First-principles data

1. Zr3C2 (space group P63/mmc): DFT-PBEsol unit cell volume (10 atoms) 154.4 Å³
2. Heusler SnCuRh2 (space group Fm-3m): B3LYP unit cell volume 243.5 Å³, number of formula units Z 4, volume per atom 15.22 Å³
3. Zn5AuNi6 (space group P2/m): MACE-MPA-0 (machine-learned potential) unit cell volume 150.3 Å³, number of formula units Z 1, volume per atom 12.52 Å³
4. GeAs2O7 (space group P-1): r2SCAN+rVV10 unit cell volume 255.4 Å³, number of formula units Z 2
5. Mg2SSe (space group P3m1): DFT-PBEsol unit cell volume 97.06 Å³, number of formula units Z 1
6. NbTaSrLi2O7 (space group I4mm): DFT-PBE unit cell volume (24 atoms) 292.3 Å³
7. SrNa2GeS4 (space group R3c): revTPSS unit cell volume (hexagonal axes) 3394 Å³, number of formula units Z 18
8. SnTa (space group F-43m): DFT-PBEsol unit cell volume 242.1 Å³, number of atoms in the cell 8, volume per atom 30.26 Å³
9. Ga3AlPAs2Sb (space group P1): DFT-r2SCAN unit cell volume 188.6 Å³, number of formula units Z 1
10. ordered Hf0.5Ti0.5WO4 (space group Imm2): SevenNet-0 (machine-learned potential) unit cell volume (24 atoms) 290.9 Å³
11. Al3AgZr4 (space group I4/mmm): PET-OMat-S (machine-learned potential) unit cell volume 311.6 Å³, number of formula units Z 2
12. CdI2-type PtSe2: PBE+D3(BJ) unit cell volume (Z = 1) 59.35 Å³
13. orthorhombic KSCN: DFT-r2SCAN unit cell volume (16 atoms) 334.6 Å³, volume per atom 20.91 Å³
14. Pb8SnSiGe2 (space group I4/mmm): DFT-PBE unit cell volume 770.2 Å³, number of formula units Z 2, volume per atom 32.09 Å³
15. SnGeO4 (space group Cmmm): DFT-PBEsol unit cell volume 129.5 Å³, number of formula units Z 2, volume per atom 10.79 Å³
16. In2SbBi (space group I-42d): HSEsol unit cell volume (16 atoms) 567.7 Å³